We ran r2SCAN+U on KV2O5 (space group P4/n) and found that its cell volume is 268.2 Å³ and its number of formula units Z is 2. When MoTiC2 (space group R-3m) is calculated with PET-OMat-S (machine-learned potential), the volume of the conventional unit cell (hexagonal axes) is 123.0 Å³ and the number of atoms in the cell is 12. When ScZrAuZn (space group Pmm2) is calculated with r²SCAN, the unit cell volume (Z = 2) is 152.0 Å³. When Ba2PbBr3I3 (space group P-62m) is calculated with HSE06, the volume of the unit cell is 322.2 Å³ and the number of atoms in the cell is 9. When La2BiFe3O9 (space group P3c1) is calculated with r2SCAN+U, the unit-cell volume is 366.9 Å³ and the number of atoms in the cell is 30. We ran r2SCAN+rVV10 on NbO2F (space group Amm2) and found that its unit cell volume is 122.7 Å³ and its number of atoms in the cell is 8. We ran r²SCAN on Ga3Te2S (space group P-3m1) and found that its volume of the conventional unit cell is 136.1 Å³ and its number of formula units Z is 1. We ran r²SCAN on Nb4NiBi2 (space group I4/mcm) and found that its volume of the conventional unit cell is 556.6 Å³, its number of atoms in the cell is 28 and its volume per atom is 19.88 Å³. We ran PBEsol on ZrIn6 (space group Fm-3m) and found that its volume of the conventional unit cell (28 atoms) is 689.2 Å³ and its volume per atom is 24.61 Å³. We ran r²SCAN on La3Ag3Al2 (space group Cmcm) and found that its unit cell volume is 813.8 Å³, its number of atoms in the cell is 32 and its volume per atom is 25.43 Å³. We ran rev-vdW-DF2 on SnSiSSe3 (space group P2_1/m) and found that its unit cell volume is 279.6 Å³, its number of formula units Z is 2 and its volume per atom is 23.30 Å³. We ran GFN1-xTB (tight binding) on AlB3P3As (space group Cm) and found that its conventional cell volume is 231.8 Å³ and its number of formula units Z is 2. When Sn3GeSe4S4 (space group P1) is calculated with r2SCAN+D3(BJ), the volume of the unit cell is 346.2 Å³ and the number of atoms in the cell is 12. We ran r2SCAN+rVV10 on AlGeTe3 (space group P-31m) and found that its volume of the conventional unit cell is 299.1 Å³, its number of atoms in the cell is 10 and its volume per atom is 29.91 Å³. We ran PBEsol on Li2SmNd (space group Fm-3m) and found that its conventional cell volume (Z = 4) is 448.4 Å³. We ran r²SCAN on Ba2MgF6 (space group I4/mmm) and found that its cell volume V is 264.9 Å³, its number of formula units Z is 2 and its volume per atom is 14.71 Å³. When CsCl-type ZrCo is calculated with B3LYP, the cell volume is 34.64 Å³ and the number of formula units Z is 1. We ran r2SCAN+rVV10 on Ba(NO3)Cl (space group Pnma) and found that its cell volume V is 383.5 Å³ and its number of formula units Z is 4. We ran r²SCAN on Y2NbO5 (space group Pnma) and found that its unit cell volume (Z = 4) is 446.7 Å³. When TiNi3Ge2 (space group P6_3/mmc) is calculated with PBEsol, the unit cell volume is 148.9 Å³, the number of formula units Z is 2 and the volume per atom is 12.41 Å³. We ran MS2 on cubic SrF2 (space group Fm-3m) and found that its volume of the unit cell is 195.2 Å³ and its number of atoms in the cell is 12. We ran r²SCAN on Hf24CrSi15 (space group Imm2) and found that its cell volume (80 atoms) is 1442 Å³ and its volume per atom is 18.03 Å³. We ran PBE on LiSc2Al (space group Fm-3m) and found that its unit-cell volume is 321.0 Å³ and its number of atoms in the cell is 16. We ran HSE06 on MgZnSi2As4 (space group I-4) and found that its unit cell volume (16 atoms) is 360.8 Å³.